First-principles data

[r2SCAN+rVV10] ordered CdTe₀.₂₅S₀.₇₅ [#121]: shear modulus = 15 GPa, tensile modulus = 42 GPa
[r2SCAN+U] MnFeSc2O6 [Ibca]: shear modulus = 77 GPa, tensile modulus = 201 GPa
[DFT-r2SCAN] CaLa₃In₄ [#123]: shear modulus = 20.7 GPa, tensile modulus = 54.1 GPa, negative ratio of transverse to axial strain = 0.31, volumetric mass density = 6.29 g/cm3, bulk modulus = 47.4 GPa, universal anisotropy index A^U = 4.0
[DFT-r2SCAN] NaAlH₃BP₂O₁₀ [#15]: shear modulus = 55.1 GPa, tensile modulus = 133 GPa, negative ratio of transverse to axial strain = 0.20, volumetric mass density = 2.85 g/cm3, bulk modulus = 71.5 GPa, universal anisotropy index A^U = 0.73
[r2SCAN+U] Zn2V4O9 [C2/m]: shear modulus = 41 GPa, tensile modulus = 114 GPa
[DFT-r2SCAN] Ag₂ZnIn₂S₅ [#8]: shear modulus = 18 GPa, tensile modulus = 50 GPa
[DFT-r2SCAN] ScRu₂Al [#123]: shear modulus = 79.1 GPa, tensile modulus = 207 GPa, negative ratio of transverse to axial strain = 0.31, volumetric mass density = 7.72 g/cm3, bulk modulus = 182 GPa, universal anisotropy index A^U = 0.04
[DFT-r2SCAN] LaGaSi [#51]: shear modulus = 56.6 GPa, tensile modulus = 138 GPa, negative ratio of transverse to axial strain = 0.22, volumetric mass density = 5.81 g/cm3, bulk modulus = 79.2 GPa, universal anisotropy index A^U = 0.16
[DFT-r2SCAN] Y₂CoPdC [#123]: shear modulus = 56.9 GPa, tensile modulus = 147 GPa, negative ratio of transverse to axial strain = 0.29, volumetric mass density = 6.65 g/cm3, bulk modulus = 115 GPa, universal anisotropy index A^U = 1.6
[DFT-r2SCAN] La₃Sb₂Se₃ [#139]: shear modulus = 34 GPa, tensile modulus = 85 GPa
[r2SCAN+U+rVV10] KCoO₂ [#14]: shear modulus = 10 GPa, tensile modulus = 29 GPa
[DFT-r2SCAN] ZrNiSi2 [Cmcm]: shear modulus = 79 GPa, tensile modulus = 206 GPa